Computed values

Q: What does PBEsol+D3(BJ) give for GaBNP [P-6m2]?
A: The cell volume (Z = 1) is 57.21 Å³.

Task: estimate the r2SCAN+rVV10 result for LaTl3Sb2Te6 [No. 12].
Answer: cell volume (Z = 2) 834.7 Å³

Task: estimate the PET-OMat-S (machine-learned potential) result for rubidium phosphide [No. 191].
Answer: cell volume 223.1 Å³ and number of atoms in the cell 4

Q: What does DFT-r2SCAN give for rubidium silver bromide (RbAgBr2) [No. 129]?
A: The cell volume is 274.2 Å³, the number of formula units Z is 2 and the volume per atom is 34.27 Å³.

Task: estimate the MACE-MPA-0+D3(BJ) (machine-learned potential) result for copper gallium bromide (CuGaBr4) [No. 10].
Answer: cell volume 151.9 Å³ and number of atoms in the cell 6

Task: estimate the DFT-PBEsol result for Y6Cd2AlGaS14 [P3].
Answer: cell volume 490.7 Å³ and number of formula units Z 1

Q: What does DFT-PBEsol give for NbHf3CN2 [No. 107]?
A: The cell volume is 181.6 Å³ and the number of atoms in the cell is 14.

Q: What does DFT-r2SCAN give for BaSrZr2O6 [Pmm2]?
A: The cell volume is 145.9 Å³, the number of formula units Z is 1 and the volume per atom is 14.59 Å³.